Simulation summary

Compound, Symmetry, Functional, c_v at 298 K [J/(g K)]
CoRb2F6, Fm-3m, r2SCAN+U, 0.549
Ba(OH)I, Pnma, r2SCAN+rVV10, 0.290
Ni2MgTeO6, P2_1/c, r2SCAN+U, 0.510
CdCu2SiSeS3, Cm, r2SCAN, 0.404
FeTa2F12, P-1, r2SCAN+U+rVV10, 0.473
quadruple perovskite Cr4Mn3LaO12, -, r2SCAN+U, 0.521
SnCuGd3S7, P6_3, r2SCAN, 0.313
RhInZnO4, Imma, r2SCAN, 0.387
SrAlH5, Pbcm, r2SCAN, 0.646
Mn2Mg3O8, Cmce, r2SCAN+U, 0.756
CaMnO2, Pmmn, r2SCAN+U, 0.665
Y2GeO5, Pnma, r2SCAN, 0.461